Q: What does r2SCAN+U+rVV10 give for cubic cesium rubidium vanadium chloride Cs2RbVCl6 (space group No. 225)?
A: The mean Bader basin volume (Cs) is 41.1 Å³, the mean Bader basin volume (Rb) is 24.8 Å³, the mean Bader basin volume (V) is 9.2 Å³ and the mean Bader basin volume (Cl) is 33.5 Å³.

Task: estimate the r2SCAN meta-GGA result for tetragonal Al2CuIr2CrZr2 (space group No. 115).
Answer: mean Bader basin volume (Zr) 12.7 Å³, mean Bader basin volume (Cr) 13.7 Å³, mean Bader basin volume (Ir) 27.8 Å³, mean Bader basin volume (Cu) 14.6 Å³ and mean Bader basin volume (Al) 8.4 Å³

Q: What does r2SCAN meta-GGA give for tetragonal ErB2C2 (space group No. 127)?
A: The mean Bader basin volume (Er) is 13.6 Å³, the mean Bader basin volume (B) is 3.5 Å³ and the mean Bader basin volume (C) is 14.4 Å³.

Q: What does r2SCAN meta-GGA give for tetragonal La-Al compound La8Al (space group No. 139)?
A: The mean Bader basin volume (La) is 33.9 Å³ and the mean Bader basin volume (Al) is 35.3 Å³.

Q: What does r2SCAN+rVV10 give for NaTl3Pa2S6 (space group C2/m)?
A: The mean Bader basin volume (Na) is 9.2 Å³, the mean Bader basin volume (Tl) is 29.7 Å³, the mean Bader basin volume (Pa) is 20.1 Å³ and the mean Bader basin volume (S) is 29.4 Å³.

Q: What does r2SCAN meta-GGA give for trigonal barium manganese platinum oxide BaMnPtO6 (space group No. 149)?
A: The mean Bader basin volume (Ba) is 25.5 Å³, the mean Bader basin volume (Mn) is 6.5 Å³, the mean Bader basin volume (Pt) is 11.7 Å³ and the mean Bader basin volume (O) is 14.3 Å³.

Q: What does r2SCAN+rVV10 give for trigonal sodium lithium protactinium chloride NaLiPaCl6 (space group No. 163)?
A: The mean Bader basin volume (Na) is 9.4 Å³, the mean Bader basin volume (Li) is 3.7 Å³, the mean Bader basin volume (Pa) is 19.5 Å³ and the mean Bader basin volume (Cl) is 32.9 Å³.

Q: What does r2SCAN+rVV10 give for Sb4AsTe7 (space group P-3m1)?
A: The mean Bader basin volume (Sb) is 26.1 Å³, the mean Bader basin volume (As) is 22.2 Å³ and the mean Bader basin volume (Te) is 35.8 Å³.